Formula, Theory, net magnetization [μ_B/atom]
modified spinel magnesium orthosilicate, DFT (r2SCAN), 0.0